Calculated properties

Compound, Space group, Case, Theory, Remark, Relative total energy (P4/mmm phase taken as zero) [meV/atom]
HfZrBa₂O₆, #123, P4mm symmetry prior to optimization, SCAN, doubtful: it includes the strain energy of another functional's geometry, -0.48